Calculated properties

[r2SCAN+rVV10] Zn5O4Cl2 in P-4m2: volume = 14.5 Å³/atom
[PET-OMAD-S (machine-learned potential)] CaMgS2 in P4/mmm: volume = 20.1 Å³/atom
[rev-vdW-DF2] SnCuS2 in P4mm, atomically thin sheet, 1L (remark: doubtful): cleavage energy = 0.48 J/m2
[r2SCAN+rVV10] VO2(ClO2) in P21: formation energy = -1.34 eV/atom
[r2SCAN, averaged at 300 K] Li3ReO5 in P-1: mean hole mass = 5.47 mₑ
[DFT (LDA)] Ba3Zn2Cd in P-3m1: calculated band gap = 0.00 eV
[DFT (r2SCAN)] BeCd3 in P63/mmc: calculated band gap = 0.00 eV
[an optimally tuned hybrid] NaMgP in P-43m: calculated band gap = 2.99 eV